DFT results

LaMoN3 (space group Cm) | r²SCAN | net magnetic moment: 0.00 μB per formula unit
AgRu2S2Cl (space group I4/mmm) | r²SCAN | total magnetic moment: 0.00 μB per formula unit